DFT (r2SCAN) gives Sr5In9 in R-3m a real part of the dielectric constant at a wavelength of 633 nm of -5.8 and an optical dielectric constant (imaginary part, 633 nm) of 23. DFT (r2SCAN) gives Mg₅Pd₄Ag in P4/mmm, no. 123 a real part of the dielectric constant at a wavelength of 633 nm of -12 and an optical dielectric constant (imaginary part, 633 nm) of 5.7. DFT (r2SCAN) predicts that La₃Al₄Si₆ in P3̄m1, no. 164 has a real part of the dielectric constant at a wavelength of 633 nm of 7.8 and an optical dielectric constant (imaginary part, 633 nm) of 14. DFT (r2SCAN) gives Cu₈As₂P in Immm, no. 71 a real part of the dielectric constant at a wavelength of 633 nm of -6.3 and an optical dielectric constant (imaginary part, 633 nm) of 18. DFT (r2SCAN) predicts that Ca2Rh3P2 in C2/m has a real part of the dielectric constant at a wavelength of 633 nm of -0.58 and an optical dielectric constant (imaginary part, 633 nm) of 13. DFT (r2SCAN) predicts that HfPd₆Zn in P4/mmm, no. 123 has a real part of the dielectric constant at a wavelength of 633 nm of 10 and an optical dielectric constant (imaginary part, 633 nm) of 30. DFT (r2SCAN) gives Y₄Ir₃Ga₁₆ in P4/mmm, no. 123 a real part of the dielectric constant at a wavelength of 633 nm of 4.3 and an optical dielectric constant (imaginary part, 633 nm) of 30. DFT (r2SCAN) predicts that Sc₃PdGe₃ in C2/m, no. 12 has a real part of the dielectric constant at a wavelength of 633 nm of 6.3 and an optical dielectric constant (imaginary part, 633 nm) of 17. DFT (r2SCAN) gives MgRh3In2 in P4/mmm a real part of the dielectric constant at a wavelength of 633 nm of -1.5 and an optical dielectric constant (imaginary part, 633 nm) of 19. DFT (r2SCAN) predicts that Sr2Ni2Sn2N in C2/m has a real part of the dielectric constant at a wavelength of 633 nm of -0.51 and an optical dielectric constant (imaginary part, 633 nm) of 12. DFT (r2SCAN) gives Mg₂RhGa₈ in P4/mmm, no. 123 a real part of the dielectric constant at a wavelength of 633 nm of -26 and an optical dielectric constant (imaginary part, 633 nm) of 34. DFT (r2SCAN) gives CaCu5-type ThNi₅ a real part of the dielectric constant at a wavelength of 633 nm of -7.9 and an optical dielectric constant (imaginary part, 633 nm) of 29.